| Compound | System | Method | Remark | Highest stable q [e] | Lowest stable q [e] |
|---|---|---|---|---|---|
| Si-I | Ga_Si–Te_Si | HSE06 | shallow levels aren't counted | 1 | 0 |